Task: estimate the r2SCAN+rVV10 result for C15H18INO (#2).
Answer: E_above_hull 158 meV atom⁻¹, cohesive energy (E_coh) 4.75 eV atom⁻¹, D_calc 1.79 g/cc and DFT+SOC formation energy -0.121 eV atom⁻¹

Task: estimate the DFT (r2SCAN) result for BiCuO2 (#194).
Answer: E_above_hull 142 meV atom⁻¹, cohesive energy (E_coh) 3.84 eV atom⁻¹, D_calc 7.35 g/cc and DFT+SOC formation energy -0.753 eV atom⁻¹

Task: estimate the r2SCAN+U result for Co3OF5 (#31).
Answer: E_above_hull 47 meV atom⁻¹ and D_calc 4.73 g/cc

Task: estimate the DFT (r2SCAN) result for Na3H2Cl (#164).
Answer: E_above_hull 38 meV atom⁻¹, cohesive energy (E_coh) 2.39 eV atom⁻¹ and D_calc 1.73 g/cc